Simulation summary

GGA-PBEsol predicts that tetragonal Mn<sub>3</sub>B<sub>2</sub> (space group #127) has an ω<sub>p</sub> for majority-spin electrons of 2.0 eV, a majority-spin density of states at the Fermi level of 0.65 per eV per atom, an e–ph coupling parameter λ<sub>maj</sub> of majority-spin electrons of 0.78, a majority-spin transport electron-phonon coupling constant of 0.78, a spin-resolved plasma frequency (minority channel) of 2.9 eV and a N(E<sub>F</sub>) for minority spin of 0.24 per eV per atom.

r²SCAN gives tetragonal Nb<sub>5</sub>Pd<sub>4</sub>P<sub>4</sub> (space group #87) a Drude plasma frequency in the a direction of 2.6 eV and a ħω_p,c of 2.7 eV.

r²SCAN predicts that hexagonal YbAuBi (space group #186) has a Drude plasma frequency in the a direction of 1.9 eV and a ħω_p,c of 1.5 eV.

r²SCAN gives ErCoC2 (space group Amm2) a Drude plasma frequency in the a direction of 2.5 eV, a ħω_p,b of 2.0 eV and a ħω_p,c of 2.1 eV.

r²SCAN gives hexagonal Zr<sub>5</sub>Si<sub>3</sub>N (space group #193) a Drude plasma frequency in the a direction of 2.2 eV and a ħω_p,c of 3.4 eV.

r²SCAN gives tetragonal Pd<sub>5</sub>ZnSe (space group #123) a plasma energy ħω_p of 3.0 eV, a Fermi velocity v<sub>F</sub> (rms) of 0.48 ×10⁶ m/s, a DOS at E<sub>F</sub> summed over both spin channels of 0.23 per eV per atom, a λ<sub>ep</sub> of 0.20, a transport electron-phonon coupling constant of 0.22 and a λ<sub>tr</sub>-weighted median phonon energy of 9.3 meV.

r²SCAN gives orthorhombic La<sub>4</sub>Pd<sub>3</sub>Ag (space group #25) a Drude plasma frequency in the a direction of 4.2 eV, a ħω_p,b of 4.9 eV and a ħω_p,c of 3.5 eV.

r²SCAN gives hexagonal pentacopper silicide (space group #189) a plasma energy ħω_p of 7.2 eV, a Fermi velocity v<sub>F</sub> (rms) of 0.86 ×10⁶ m/s, a logarithmic moment ω<sub>ln</sub> of the Eliashberg function of 17 meV, a root-mean-square phonon energy ħω_2 weighted by electron–phonon coupling of 22 meV, an EPC constant λ × second moment of the phonon energy ⟨ω²⟩ of 160 meV² and a phonon energy at which the cumulative electron-phonon coupling λ(ω) reaches half its total of 17 meV.

r²SCAN gives tetragonal Sc<sub>5</sub>Sb<sub>4</sub>Te (space group #87) a Drude plasma frequency in the a direction of 3.1 eV and a ħω_p,c of 3.2 eV.

r²SCAN predicts that HfGeTe (space group P4/nmm) has a plasma energy ħω_p of 3.7 eV, a Fermi velocity v<sub>F</sub> (rms) of 0.79 ×10⁶ m/s, a logarithmic moment ω<sub>ln</sub> of the Eliashberg function of 17 meV, a root-mean-square phonon energy ħω_2 weighted by electron–phonon coupling of 20 meV, an EPC constant λ × second moment of the phonon energy ⟨ω²⟩ of 72 meV² and a phonon energy at which the cumulative electron-phonon coupling λ(ω) reaches half its total of 18 meV.

r²SCAN predicts that rhombohedral LaYMg<sub>2</sub>Ag<sub>4</sub> (space group #166) has a Drude plasma frequency in the a direction of 4.9 eV and a ħω_p,c of 3.8 eV.

r²SCAN gives tetragonal NiRh<sub>4</sub>Zn<sub>5</sub> (space group #123) a plasma energy ħω_p of 5.9 eV, a Fermi velocity v<sub>F</sub> (rms) of 0.65 ×10⁶ m/s, a DOS at E<sub>F</sub> summed over both spin channels of 0.41 per eV per atom, a λ<sub>ep</sub> of 0.16, a transport electron-phonon coupling constant of 0.18 and a λ<sub>tr</sub>-weighted median phonon energy of 14 meV.